Calculated properties

Q: What does SevenNet-0 (machine-learned potential) give for monoclinic ordered In0.5Ga1.5AlAs2N (Cm)?
A: The unit cell volume is 468.9 Å³ and the number of atoms in the cell is 24.

Task: estimate the EAM (force field) result for tetragonal AgTi4 (I4/mmm).
Answer: cell volume (10 atoms) 179.1 Å³

Task: estimate the HSE06+D3 result for rhombohedral AlS (R-3m).
Answer: volume of the conventional unit cell (hexagonal axes) 251.4 Å³ and number of atoms in the cell 12

Q: What does r2SCAN meta-GGA give for monoclinic Sr6ZnIn3 (P21/m)?
A: The cell volume is 707.2 Å³ and the number of atoms in the cell is 20.

Q: What does r2SCAN meta-GGA give for monoclinic Ag2GeTeS2 (Cc)?
A: The volume of the unit cell is 605.8 Å³ and the number of atoms in the cell is 24.

Q: What does PBE0 give for Re2O7 (P212121) (remark: it relaxed far from the starting structure)?
A: The unit-cell volume (Z = 8) is 1174 Å³ and the volume per atom is 16.30 Å³.

Task: estimate the PET-OMat-S (machine-learned potential) result for galena (PbS).
Answer: unit cell volume 216.3 Å³ and number of atoms in the cell 8

Task: estimate the PET-OMAD-S+D3(BJ) (machine-learned potential) result for tetragonal ordered MgS0.5Te0.5 (I-42d).
Answer: conventional cell volume 422.6 Å³ and number of atoms in the cell 16

Q: What does r2SCAN meta-GGA give for tetragonal CuGa2AsSe2 (I-4m2)?
A: The unit cell volume is 265.8 Å³, the number of formula units Z is 2 and the volume per atom is 22.15 Å³.

Task: estimate the HSE06 hybrid DFT result for cubic Mn2IrIn (F-43m) (remark: not the ground state).
Answer: volume of the unit cell 261.4 Å³, number of formula units Z 4 and volume per atom 16.34 Å³

Q: What does r2SCAN meta-GGA give for rhombohedral YAgAl2 (R-3m)?
A: The cell volume V (hexagonal axes) is 701.6 Å³ and the number of atoms in the cell is 36.

Q: What does r2SCAN+D3(BJ) give for hexagonal NbTe2 (P63/mmc)?
A: The unit cell volume (12 atoms) is 318.2 Å³.

Q: What does EAM (force field) give for orthorhombic Fe2PtPd (Pmmm)?
A: The unit cell volume is 52.02 Å³ and the number of atoms in the cell is 4.

Task: estimate the DFT (PBE) result for α-quartz-type BeF2.
Answer: conventional cell volume 107.8 Å³ and number of atoms in the cell 9

Task: estimate the r2SCAN meta-GGA result for AlAs.
Answer: cell volume V 183.1 Å³ and number of atoms in the cell 8

Q: What does r2SCAN meta-GGA give for tetragonal La2Er2Mg2InAl (P-4m2)?
A: The unit cell volume is 218.9 Å³, the number of formula units Z is 1 and the volume per atom is 27.36 Å³.

Q: What does SevenNet-l3i5 (machine-learned potential) give for trigonal HfMo2N3 (P-3m1)?
A: The unit cell volume (12 atoms) is 131.0 Å³.

Q: What does PET-MAD-S 1.6 (machine-learned potential) give for monoclinic AgAuSnTiTe4 (C2)?
A: The unit cell volume is 530.7 Å³ and the number of atoms in the cell is 16.

Task: estimate the DFT (PBEsol) result for monoclinic Al2Ga2PAs2Sb (Cm).
Answer: unit cell volume 376.7 Å³ and number of formula units Z 2

Task: estimate the SevenNet-0 (machine-learned potential) result for orthorhombic CdPb3TeSSe2 (Amm2).
Answer: cell volume 480.8 Å³, number of formula units Z 2 and volume per atom 30.05 Å³

Task: estimate the r2SCAN meta-GGA result for trigonal WRu3N4 (P3m1).
Answer: volume of the conventional unit cell 88.76 Å³ and number of atoms in the cell 8

Task: estimate the PBE+U result for orthorhombic Mn2SbPO6 (Cmcm).
Answer: cell volume V 551.2 Å³, number of atoms in the cell 40 and volume per atom 13.78 Å³

Q: What does PET-OMat-S (machine-learned potential) give for Nb3AsP2 (Imm2)?
A: The conventional cell volume is 401.6 Å³, the number of atoms in the cell is 24 and the volume per atom is 16.73 Å³.

Task: estimate the r2SCAN meta-GGA result for InGaSnO5 (P2/m).
Answer: unit cell volume 410.2 Å³, number of formula units Z 4 and volume per atom 12.82 Å³

Task: estimate the r2SCAN meta-GGA result for rhombohedral SnIn2ZrO6 (R32).
Answer: volume of the unit cell (hexagonal axes) 403.3 Å³, number of atoms in the cell 30 and volume per atom 13.44 Å³

Task: estimate the r2SCAN+rVV10 result for orthorhombic Cu2SnTe3 (Imm2).
Answer: unit cell volume (Z = 2) 338.6 Å³

Q: What does DFT (PBEsol) give for cubic Cs2OsBr6 (Fm-3m)?
A: The cell volume is 1177 Å³, the number of formula units Z is 4 and the volume per atom is 32.69 Å³.

Q: What does r2SCAN meta-GGA give for trigonal Ba3Cu2RuO9 (P-3m1)?
A: The unit cell volume (Z = 1) is 191.0 Å³.

Q: What does DFT-LDA give for tetragonal ordered MgS0.5Se0.5 (P-4m2)?
A: The unit cell volume (4 atoms) is 93.99 Å³.

Q: What does DFT (PBEsol) give for trigonal NaLiBe2Sb2 (P-3m1)?
A: The volume of the conventional unit cell is 116.4 Å³ and the number of formula units Z is 1.

Task: estimate the r2SCAN+rVV10 result for tetragonal HgTe (P42/mnm).
Answer: unit cell volume 293.6 Å³ and number of atoms in the cell 8

Q: What does DFT-LDA give for hexagonal LaIn2 (P63/mmc)?
A: The unit cell volume is 157.5 Å³ and the number of atoms in the cell is 6.